We ran r²SCAN on BaCoZn2Ga (P4/mmm, #123) and found that its stiffness coefficient c11 is 165 GPa, its stiffness coefficient c12 is 13.1 GPa, its stiffness coefficient c13 is 7.4 GPa, its stiffness coefficient c33 is 183 GPa, its stiffness coefficient c44 is 21.0 GPa and its stiffness coefficient c66 is 25.7 GPa.

When C6H6AgBF4N4 (Pc, #7) is calculated with r2SCAN+rVV10, the stiffness coefficient c46 is -2.0 GPa.

We ran r²SCAN on Ca3Ge2As4 (P2_1/c, #14) and found that its stiffness coefficient c11 is 91.5 GPa, its stiffness coefficient c12 is 25.2 GPa, its stiffness coefficient c13 is 32.5 GPa, its stiffness coefficient c22 is 92.7 GPa, its stiffness coefficient c23 is 32.2 GPa and its stiffness coefficient c33 is 96.9 GPa.

We ran r²SCAN on EuAg5 (P6/mmm, #191) and found that its stiffness coefficient c11 is 104 GPa, its stiffness coefficient c12 is 53.3 GPa, its stiffness coefficient c13 is 55.6 GPa, its stiffness coefficient c33 is 129 GPa and its stiffness coefficient c44 is 22.4 GPa.

When Sr2ZnBi2 (Pbcm, #57) is calculated with r2SCAN+rVV10, the stiffness coefficient c11 is 63.5 GPa, the stiffness coefficient c12 is 20.5 GPa, the stiffness coefficient c13 is 17.5 GPa, the stiffness coefficient c22 is 73.8 GPa, the stiffness coefficient c23 is 21.0 GPa and the stiffness coefficient c33 is 57.6 GPa.

When V6CrRu (Cmmm, #65) is calculated with r²SCAN, the stiffness coefficient c44 is 98.6 GPa, the stiffness coefficient c55 is 32.5 GPa and the stiffness coefficient c66 is 18.7 GPa.

When ZnInGa2 (P4/mmm) is calculated with r²SCAN, the stiffness coefficient c11 is 66.6 GPa, the stiffness coefficient c12 is 53.6 GPa, the stiffness coefficient c13 is 48.5 GPa, the stiffness coefficient c33 is 57.8 GPa, the stiffness coefficient c44 is 3.5 GPa and the stiffness coefficient c66 is 7.5 GPa.

We ran r²SCAN on Ca2Ni6SiC (R-3m, #166) and found that its stiffness coefficient c11 is 202 GPa, its stiffness coefficient c12 is 90.4 GPa, its stiffness coefficient c13 is 116 GPa, its stiffness coefficient c33 is 200 GPa, its stiffness coefficient c44 is 69.5 GPa and its stiffness coefficient c14 is -16.2 GPa.

When Ti2TaIr (Ama2) is calculated with r²SCAN, the stiffness coefficient c44 is 102 GPa, the stiffness coefficient c55 is 59.6 GPa and the stiffness coefficient c66 is 61.0 GPa.

We ran r2SCAN+U on Mn2GeO4 (Pbam) and found that its stiffness coefficient c44 is 86.3 GPa, its stiffness coefficient c55 is 40.1 GPa and its stiffness coefficient c66 is 85.6 GPa.

When GeTeSe (P1, #1) is calculated with r2SCAN+rVV10, the stiffness coefficient c44 is 7.8 GPa, the stiffness coefficient c55 is 7.3 GPa, the stiffness coefficient c66 is 13.5 GPa, the stiffness coefficient c14 is -4.2 GPa, the stiffness coefficient c15 is -0.5 GPa and the stiffness coefficient c16 is -0.7 GPa.

We ran r²SCAN on Ni4In (I4/m) and found that its stiffness coefficient c16 is -27.9 GPa.